DFT results

TaW (P2/m) | DFT-PBEsol | unit-cell volume (Z = 4): 132.1 Å³
Ba3Ac2Sb2Se3 (R3m) | r2SCAN+rVV10 | unit-cell volume (hexagonal axes): 1123 Å³ | number of atoms in the cell: 30